Formula; Space group; Case; measured; Theory; Remark; Result
NiMgO2; R-3m; -; -; r2SCAN+U shifted to the HSE06 gap; -; "refractive index at 589 nm (across c) 1.92; refractive index at 589 nm (along c) 1.93"
Au6PtMn; C2/m; -; -; r²SCAN; -; "plasma frequency 6.13 eV; rms Fermi velocity 8.68 ×10⁵ m/s; resistivity times mean free path 12.1 ×10⁻¹⁶ Ω m²; lowest plasma frequency 5.90 eV; highest plasma frequency 6.53 eV; resistivity times mean free path along best axis 11.0 ×10⁻¹⁶ Ω m²"
MoLa2O6; I4_1/acd; at 600 K; -; r²SCAN; -; "lattice thermal conductivity 1.9 W/(m K); isotopically pure lattice thermal conductivity 1.9 W/(m K); lattice thermal conductivity in 100 nm grains 1.8 W/(m K); lattice thermal diffusivity 0.74 mm²/s; isochoric heat capacity 2.57 MJ/(m³ K); heat capacity weighted anharmonic linewidth percent of frequency 6.4"
AsSF; P2_1/m; -; -; r2SCAN+rVV10; -; "elastic constant (C44) 18.0 GPa; elastic constant (C55) 10.0 GPa; elastic constant (C66) 6.9 GPa; elastic constant (C15) -2.4 GPa; elastic constant (C25) -1.5 GPa; elastic constant (C35) -3.8 GPa"
TaGaSr2O6; C2/m; at 300 K; -; r²SCAN; -; "frequency below which heat is carried in 100 nm grains (50%) 145 cm-1; frequency below which heat is carried in 100 nm grains (90%) 356 cm-1"
ordered CaIn0.5Ga0.5; P4/mmm; -; -; r²SCAN; -; "quadrupole coupling size (In) 8.84 MHz; highest NQR line (In) 1.47 MHz; field gradient Vzz (Ga) -0.29 ×10²¹ V/m²; field gradient's asymmetry (Ga) 0.00; quadrupole coupling size (Ga) 1.18 MHz; highest NQR line (Ga) 0.590 MHz"
GdAsTe; Pnma; -; -; r2SCAN+rVV10; -; net magnetic moment 0.0 μB/atom
NbBa3NaO6; R-3c; -; -; r²SCAN; -; "energy above hull 0.0 meV/atom; cohesive energy 5.71 eV/atom; density 5.68 g/cm³"
Ni4Zr2ScGe2Si2; Immm; -; -; r²SCAN; -; "nearest neighbours (Ni–Si) 2.35 Å; nearest neighbours (Ni–Ge) 2.43 Å; nearest neighbours (Sc–Ge) 2.72 Å; nearest neighbours (Zr–Ni) 2.76 Å"
GaAs; -; B_Ga–v_As center; -; HSE; B_Ga–v_As can rearrange into a lower defect; "net spin moment (charge +3) 0 μB; net spin moment (charge +1) 0 μB"
TbErP2O8; I-4m2; -; -; r²SCAN; -; mean electron effective mass 1.60 m_e
ordered ScMg0.5Zn0.5Pd2; R-3m; -; -; r²SCAN; -; "field gradient's asymmetry (Zn) 0.00; quadrupole coupling size (Zn) 1.13 MHz; highest NQR line (Zn) 0.340 MHz"
Ta3NbC; C2/m; -; -; r²SCAN; -; "field gradient Vzz (Nb) 3.40 ×10²¹ V/m²; field gradient's asymmetry (Nb) 0.06; quadrupole coupling size (Nb) 26.3 MHz; highest NQR line (Nb) 4.38 MHz; field gradient Vzz (C) -0.96 ×10²¹ V/m²; field gradient's asymmetry (C) 0.13"
NbLaSr2N4; Pmn2_1; -; -; HSE; -; "calculated least direct gap 2.74 eV; calculated band gap with spin-orbit coupling 2.70 eV"
C2H2K2N8O5; Pnna; -; -; r2SCAN+rVV10; -; "mean Bader charge (K) 0.89 e; mean Bader charge (C) 1.50 e; mean Bader charge (O) -0.71 e; mean Bader charge (N) -0.31 e; mean Bader charge (H) 0.61 e"
Zn7S2Se2Te3; C2/m; on the lattice of Sn7S2Se2Te3; -; MACE-MPA-0 (machine-learned potential); -; lowest optical phonon at the zone centre (negative if imaginary) -82.99 cm⁻¹
BiAlSe; P21/m; -; -; r2SCAN+rVV10; -; "elastic constant (C44) 20.0 GPa; elastic constant (C55) 7.5 GPa; elastic constant (C66) 10.1 GPa; elastic constant (C15) 0.9 GPa; elastic constant (C25) -4.7 GPa; elastic constant (C35) -5.7 GPa"
Cs5BrCl4; I4/m; -; -; r2SCAN+rVV10; -; formation energy -2.2 eV/atom
Sn2GeAsP2; Fmm2; -; -; r²SCAN; -; "states at the Fermi level per eV per atom of its element (Sn 5s) 0.10; states at the Fermi level per eV per atom of its element (Sn 5p) 0.16; states at the Fermi level per eV per atom of its element (Ge 4s) 0.11; states at the Fermi level per eV per atom of its element (Ge 4p) 0.18; states at the Fermi level per eV per atom of its element (As 4s) 0.034; states at the Fermi level per eV per atom of its element (As 4p) 0.21"
In3Ce; Pm-3m; -; formation enthalpy = -47.88 kcal/mol (AuCu3 type, 298 K, DTA); r2SCAN+rVV10; -; formation energy -0.5 eV/atom
C18H17N3; P-1; -; -; r2SCAN+rVV10; -; mean electron effective mass 5.40 m_e
Y3Ni6Si2; Im-3m; -; -; r²SCAN; -; electrons outside the atoms per formula unit 0.25
Au2Bi2O2SSe; P4mm; -; -; r²SCAN; -; calculated smallest direct gap 0.676 eV
ScCuS2; R3m; -; -; r²SCAN; -; "field gradient Vzz (Cu) -0.71 ×10²¹ V/m²; field gradient's asymmetry (Cu) 0.00; quadrupole coupling size (Cu) 3.77 MHz; highest NQR line (Cu) 1.88 MHz; field gradient Vzz (Sc) -0.80 ×10²¹ V/m²; field gradient's asymmetry (Sc) 0.00"